Calculated properties

At the SevenNet-0 (machine-learned potential) level, Zr2CN (Pmma, #51) shows a volume of the unit cell of 101.8 Å³ and a number of formula units Z of 2.
At the DFT-r2SCAN level, YPb2TaO6 (Pmm2, #25) shows a volume of the unit cell of 156.3 Å³, a number of formula units Z of 1 and a volume per atom of 15.63 Å³.
At the DFT-r2SCAN level, BeHgZn2Te4 (R3m, #160) shows a volume of the unit cell (hexagonal axes, Z = 3) of 688.9 Å³.
At the DFT-r2SCAN level, Ti3C2Sb (P-3m1, #164) shows a volume of the unit cell (Z = 1) of 80.70 Å³ and a volume per atom of 13.45 Å³.
According to DFT-r2SCAN, Ti2MnFeRu4 (I4/mmm, #139) has a volume of the unit cell (Z = 2) of 220.9 Å³.
According to DFT-r2SCAN, Na2AlBO4 (Pc, #7) has a volume of the unit cell (Z = 2) of 166.4 Å³.
At the r²SCAN+D3(BJ)-ATM level, CsInRuH6 (P312, #149) shows a volume of the unit cell of 129.3 Å³ and a number of atoms in the cell of 9.
At the DFT-HSE06 level, Rh3CuGa2 (P-3m1, #164) shows a volume of the unit cell of 79.15 Å³, a number of formula units Z of 1 and a volume per atom of 13.19 Å³.